Calculated properties

r2SCAN, harmonic gives Pt8In2P (space group P4/mmm) a top of the phonon spectrum by r2SCAN of 324 cm⁻¹, a lowest phonon among the waves that double the cell (negative if imaginary) by r2SCAN of 23 cm⁻¹, a ratio of the lowest phonon gap's upper edge to its lower (1 if there is no gap) by r2SCAN of 1.39, a root-mean-square displacement of Pt along one axis at 0 K by r2SCAN of 0.03077 Å, a mean force constant of Pt by r2SCAN of 154 N/m and a root-mean-square displacement of Pt along one axis at 298 K by r2SCAN of 0.075 Å.
r2SCAN, harmonic gives TaNiGa (space group Pnma) a top of the phonon spectrum by r2SCAN of 305 cm⁻¹, a lowest phonon among the waves that double the cell (negative if imaginary) by r2SCAN of 56 cm⁻¹, a ratio of the lowest phonon gap's upper edge to its lower (1 if there is no gap) by r2SCAN of 1.08, a root-mean-square displacement of Ni along one axis at 0 K by r2SCAN of 0.0399 Å, a mean frequency of Ni's vibrations by r2SCAN of 205 cm⁻¹ and a mean force constant of Ni by r2SCAN of 158 N/m.
r2SCAN, harmonic predicts that calcium aluminum oxide (CaAl2O4) (space group P2_1/m) has a top of the phonon spectrum by r2SCAN of 843 cm⁻¹, a lowest frequency by r2SCAN among the waves that double the primitive cell (negative if imaginary) of 76 cm⁻¹ and a ratio of the lowest phonon gap's upper edge to its lower (1 if there is no gap) by r2SCAN of 1.
r2SCAN, harmonic predicts that manganese cobalt germanide (MnCo3Ge2) (space group P-3m1) has a top of the phonon spectrum by r2SCAN of 306 cm⁻¹, a lowest phonon among the waves that double the cell (negative if imaginary) by r2SCAN of 42 cm⁻¹, a ratio of the lowest phonon gap's upper edge to its lower (1 if there is no gap) by r2SCAN of 1.04 and a harmonic heat capacity per volume at 298 K by r2SCAN of 3.25 MJ/(m³·K).